Simulation summary

Formula  Space group  Theory  Hole conductivity effective mass (directional harmonic mean) [m_0]
ordered Hg0.25Mg0.75Te  Cm  HLE16  0.378